Computed values

PBEsol+DMFT gives A15 V3Ge [#223] an electronic heat capacity coefficient γ of 24.068 mJ/(mol K²). In the lab, it shows a Sommerfeld coefficient of 30 mJ/(mol K²).
r2SCAN predicts that Pt2TiAl [I4/mmm] has an energy above hull of 34 meV/atom, a cohesive energy of 5.93 eV/atom, a states at Fermi level of 0.72 per eV per atom, an unenhanced Sommerfeld coefficient of 6.76 mJ/(mol K²), a density of 12.76 g/cm³ and a formation energy with spin-orbit coupling of -1.003 eV/atom.
r2SCAN gives CuAu6Ga [#139] an energy above hull of 19 meV/atom, a cohesive energy of 3.47 eV/atom, a states at Fermi level of 0.25 per eV per atom, an unenhanced Sommerfeld coefficient of 4.72 mJ/(mol K²), a density of 16.56 g/cm³ and a formation energy with spin-orbit coupling of -0.060 eV/atom.
r2SCAN, quasi-harmonic to first order, at constant pressure, with the electrons' part, if any predicts that gallium vanadate (GaVO4) [#13] has a heat capacity at constant pressure at 300 K by r2SCAN of 107.4 J/(mol K).
r2SCAN+U predicts that AgNiF6 [#14] has a vibrational entropy (50 K) of 12.0 J/(mol K), a vibrational entropy (100 K) of 47.2 J/(mol K), a vibrational entropy (200 K) of 124.0 J/(mol K), a vibrational entropy (298 K) of 185.6 J/(mol K), a vibrational entropy (600 K) of 312.8 J/(mol K) and a vibrational entropy (1000 K) of 411.2 J/(mol K).
harmonic phonons (r2SCAN, with PBEsol+U's Born charges) predicts that CaNi2O4 [Pbcm] has a vibrational entropy at 298 K by r2SCAN of 117.6 J/(mol K), a harmonic heat capacity at 298 K by r2SCAN of 132.3 J/(mol K), a highest phonon at Γ without the LO shift by r2SCAN of 652 cm⁻¹, a most imaginary phonon (negative, or 0 if there is none) by r2SCAN of 0 cm⁻¹, a lowest optical phonon at Γ (negative if imaginary) by r2SCAN of 100 cm⁻¹ and a mean phonon frequency by r2SCAN of 371 cm⁻¹.
harmonic phonons (r2SCAN+U, with PBEsol+U's Born charges) predicts that Na4MnO4 [#2] has a ratio of the lowest phonon gap's upper edge to its lower (1 if there is no gap) by r2SCAN+U of 1.03, a zero-point energy by r2SCAN+U of 54.1 meV per atom, a vibrational entropy at 298 K by r2SCAN+U of 207.9 J/(mol K) and a harmonic heat capacity at 298 K by r2SCAN+U of 186.3 J/(mol K).
r2SCAN predicts that BiFeSe [Pbca] has a vibrational entropy (50 K) of 19.5 J/(mol K), a vibrational entropy (100 K) of 51.3 J/(mol K), a vibrational entropy (200 K) of 95.7 J/(mol K), a vibrational entropy (298 K) of 123.9 J/(mol K), a vibrational entropy (600 K) of 175.5 J/(mol K) and a vibrational entropy (1000 K) of 213.3 J/(mol K).
r2SCAN gives CaZn2Sn2 [#12] an energy above hull of 58 meV/atom, a cohesive energy of 2.62 eV/atom, a states at Fermi level of 0.09 per eV per atom, an unenhanced Sommerfeld coefficient of 1.00 mJ/(mol K²), a density of 5.78 g/cm³ and a formation energy with spin-orbit coupling of -0.312 eV/atom.
r2SCAN+rVV10 gives RbYbGaTe3 [#63] an energy above hull of 31 meV/atom, a cohesive energy of 3.43 eV/atom, a states at Fermi level of 0.71 per eV per atom, an unenhanced Sommerfeld coefficient of 10.02 mJ/(mol K²), a density of 5.64 g/cm³ and a formation energy with spin-orbit coupling of -1.149 eV/atom.
PBEsol+DMFT predicts that Mg2Pd3As [#166] has an electronic heat capacity coefficient γ of 5.568 mJ/(mol K²).
r2SCAN with the coupling to phonons predicts that molybdenum monoboride [#62] (spin-orbit: if heavy) has a Sommerfeld coefficient γ in r2SCAN, with any correction for spin-orbit coupling of 4.76 mJ/(mol K²). In the lab, MoB (phase not stated) shows a Sommerfeld coefficient of 2.32 mJ/(mol K²).
r2SCAN predicts that BaCa2Mg9 [#166] has an energy above hull of 6 meV/atom, a cohesive energy of 1.90 eV/atom, a states at Fermi level of 0.65 per eV per atom, an unenhanced Sommerfeld coefficient of 18.4 mJ/(mol K²) and a density of 2.10 g/cm³.
r2SCAN gives LaScNi2 [#38] an energy above hull of 80 meV/atom, a cohesive energy of 4.62 eV/atom, a states at Fermi level of 0.68 per eV per atom, an unenhanced Sommerfeld coefficient of 6.40 mJ/(mol K²) and a density of 6.46 g/cm³.
r2SCAN gives Ti2Co2In [#127] an energy above hull of 95 meV/atom, a cohesive energy of 4.50 eV/atom, a states at Fermi level of 0.89 per eV per atom, an unenhanced Sommerfeld coefficient of 10.50 mJ/(mol K²) and a density of 7.41 g/cm³.
r2SCAN predicts that CaAu2Ge2 [I4/mmm] has an energy above hull of 39 meV/atom, a cohesive energy of 3.79 eV/atom, a states at Fermi level of 0.28 per eV per atom, an unenhanced Sommerfeld coefficient of 3.25 mJ/(mol K²), a density of 9.41 g/cm³ and a formation energy with spin-orbit coupling of -0.467 eV/atom. When it is measured, the density is 9.58 g/cm³ (ThCr2Si2 type, X-ray density, X-ray diffraction).
r2SCAN predicts that SrCa3Pt [Cmmm] has an energy above hull of 33 meV/atom, a cohesive energy of 3.23 eV/atom, a states at Fermi level of 0.68 per eV per atom, an unenhanced Sommerfeld coefficient of 8.05 mJ/(mol K²), a density of 3.79 g/cm³ and a formation energy with spin-orbit coupling of -0.465 eV/atom.
PBEsol+DMFT gives iron diphosphide (FeP2) [#71] an electronic heat capacity coefficient γ of 2.379 mJ/(mol K²).
r2SCAN+rVV10 predicts that non-crystalline Al–Sr–Zr–O (29.8 at.% Al, 6 at.% Sr, 4.4 at.% Zr and 59.7 at.% O) (remark: a learned potential made the glass) has a vibrational entropy at 300 K of 1.92 k_B per atom and a zero-point energy of 83.0 meV/atom.
r2SCAN predicts that Ca3In2Si3O12 garnet has an isochoric heat capacity (50 K) of 34 J/(mol K), an isochoric heat capacity (100 K) of 126 J/(mol K), an isochoric heat capacity (200 K) of 268 J/(mol K), an isochoric heat capacity (298 K) of 350 J/(mol K), an isochoric heat capacity (600 K) of 448 J/(mol K) and an isochoric heat capacity (1000 K) of 478 J/(mol K).
r2SCAN+rVV10 gives Nb2RhTe6 [#12] an energy above hull of 66 meV/atom, a cohesive energy of 4.28 eV/atom, a states at Fermi level of 0.46 per eV per atom, an unenhanced Sommerfeld coefficient of 9.81 mJ/(mol K²), a density of 7.35 g/cm³ and a formation energy with spin-orbit coupling of -0.462 eV/atom.
r2SCAN predicts that La2Co3RhAs4 [#115] has an energy above hull of 72 meV/atom, a cohesive energy of 4.73 eV/atom, a states at Fermi level of 0.44 per eV per atom, an unenhanced Sommerfeld coefficient of 10.5 mJ/(mol K²) and a density of 8.30 g/cm³.
r2SCAN+U predicts that ordered Ba0.2Sr0.8FeO3 [#123] has a vibrational entropy (50 K) of 5.5 J/(mol K), a vibrational entropy (100 K) of 26.0 J/(mol K), a vibrational entropy (200 K) of 73.5 J/(mol K), a vibrational entropy (298 K) of 113.0 J/(mol K), a vibrational entropy (600 K) of 192.5 J/(mol K) and a vibrational entropy (1000 K) of 254.5 J/(mol K).
r2SCAN predicts that Ni2Pt6Ga [#136] has an energy above hull of 18 meV/atom, a cohesive energy of 5.40 eV/atom, a states at Fermi level of 0.68 per eV per atom, an unenhanced Sommerfeld coefficient of 14.49 mJ/(mol K²), a density of 17.71 g/cm³ and a formation energy with spin-orbit coupling of -0.249 eV/atom.